We ran r2SCAN on TiTa4Nb3 in Pmmm and found that its conventional cell volume is 143.2 Å³, its number of atoms in the cell is 8 and its volume per atom is 17.90 Å³.
When Cu₂PdSb₂ in C2/m is calculated with r²SCAN+rVV10, the unit-cell volume is 2793 Å³ and the number of formula units Z is 30.
We ran HSE06 on ZnGeP₂ in Pna2₁ and found that its unit-cell volume is 322.2 Å³ and its number of formula units Z is 4.
When MgInCl3 in Cmcm is calculated with r²SCAN+rVV10, the unit cell volume (20 atoms) is 480.6 Å³ and the volume per atom is 24.03 Å³.
When ordered LiTa₀.₅Nb₀.₅O₃ in R3 is calculated with PBEsol, the volume of the unit cell (hexagonal axes, 30 atoms) is 332.3 Å³.
We ran r2SCAN on PbLa₂Ge₂ in P4/mbm and found that its unit-cell volume is 272.8 Å³ and its number of atoms in the cell is 10.
We ran PBE on MoW₂Ta₂ in I4mm and found that its conventional cell volume (Z = 2) is 168.0 Å³ and its volume per atom is 16.80 Å³.
We ran r²SCAN+rVV10 on Rb₂Se₂ in P6̄2m and found that its unit-cell volume (12 atoms) is 457.6 Å³.
We ran rVV10 on Zr₂HfS₆ in R3̄ and found that its unit cell volume (hexagonal axes) is 619.7 Å³ and its number of formula units Z is 3.
When zinc-blende BeSe in F4̄3m is calculated with RPBE, the unit cell volume (Z = 4) is 142.5 Å³.
We ran EAM (force field) on Fe3Pd4 in R3 and found that its unit-cell volume (hexagonal axes, 21 atoms) is 283.0 Å³.
We ran HSE06 on InVO4 in F-43m and found that its volume of the conventional unit cell (Z = 4) is 623.8 Å³.
We ran GFN1-xTB (tight binding) on Ga3Al3PAs5 in P3m1 and found that its unit-cell volume is 271.8 Å³ and its number of atoms in the cell is 12.
We ran PBEsol on NaAsS₂ in C2/c and found that its unit-cell volume (Z = 4) is 348.6 Å³ and its volume per atom is 21.79 Å³.
When PbCaGeO₅ in C2/c is calculated with r2SCAN, the unit cell volume is 436.5 Å³ and the number of formula units Z is 4.
When Cu₃Ni₂Mg in P6/mmm is calculated with r2SCAN, the unit cell volume (Z = 1) is 77.94 Å³ and the volume per atom is 12.99 Å³.
When 4H hexagonal Ag is calculated with r²SCAN+rVV10, the unit-cell volume is 67.80 Å³ and the number of atoms in the cell is 4.
We ran AM05 on ZrSi3O8 in Fmm2 and found that its volume of the conventional unit cell (Z = 4) is 999.1 Å³.
We ran PBEsol+D3(BJ) on BiSF in P3m1 and found that its unit cell volume is 56.00 Å³ and its number of formula units Z is 1.
We ran MACE-MPA-0 (machine-learned potential) on GaPO₄ in C222₁ and found that its conventional cell volume (24 atoms) is 373.2 Å³ and its volume per atom is 15.55 Å³.
When ZnRu₂Np in P4/mmm is calculated with r2SCAN, the unit cell volume is 63.60 Å³, the number of formula units Z is 1 and the volume per atom is 15.90 Å³.
When V₃RuO₈ in Pmmm is calculated with PET-OMat-S (machine-learned potential) (remark: doubtful: it relaxed to a cell whose proportions differ from the given one's by over 8%), the unit cell volume (Z = 1) is 125.3 Å³.
We ran PBE on GaLiO₂ in P4/mmm and found that its cell volume V is 34.61 Å³ and its number of formula units Z is 1.
We ran r²SCAN+rVV10 on HgCs₂Cl in Cmcm and found that its cell volume is 719.4 Å³ and its number of formula units Z is 4.
We ran r2SCAN on MgHg₃Te₄ in R3m and found that its cell volume V (hexagonal axes) is 842.5 Å³ and its number of formula units Z is 3.
We ran PBE+D3 on In2SeS in P-6m2 and found that its volume of the conventional unit cell is 228.4 Å³ and its number of formula units Z is 2.
When In₄Rb₄PoTe₃ in Cm is calculated with PBEsol, the cell volume V (Z = 2) is 936.5 Å³.
When ordered Cd₀.₇₅Hg₀.₂₅S₀.₅Se₀.₅ in Pmm2 is calculated with MACE-MPA-0 (machine-learned potential), the unit cell volume is 227.5 Å³ and the number of atoms in the cell is 8.
When Fe6Ni5Cu in Cmmm is calculated with r2SCAN, the cell volume is 270.2 Å³ and the number of atoms in the cell is 24.
When Co₂CrVSi₂ in Pmn2₁ is calculated with r2SCAN, the volume of the unit cell is 144.1 Å³ and the number of atoms in the cell is 12.
We ran AM05 on Y2Pd2CdHgGe4 in C222 and found that its unit cell volume is 383.3 Å³ and its number of formula units Z is 2.
We ran PBE on ordered Al₀.₅In₀.₅P in P4̄m2 and found that its unit cell volume is 93.71 Å³ and its number of atoms in the cell is 4.